Simulation summary

PBE gives hexagonal Pa2U in P6_3/mmc a unit-cell volume (6 atoms) of 139.5 Å³.
r2SCAN predicts that L12 NbRu3 in Pm-3m has a unit-cell volume of 58.19 Å³ and a number of formula units Z of 1.